r2SCAN+rVV10 run on C16H17NO3 (space group P-1) finished: average Bader charge of C = 0.25 e, average Bader charge of H = 0.06 e, average Bader charge of O = -1.21 e, average Bader charge of N = -1.31 e
DFT (r2SCAN) run on BaRhIn (space group C2/m) finished: average Bader charge of Ba = 1.17 e, average Bader charge of Rh = -0.96 e, average Bader charge of In = -0.21 e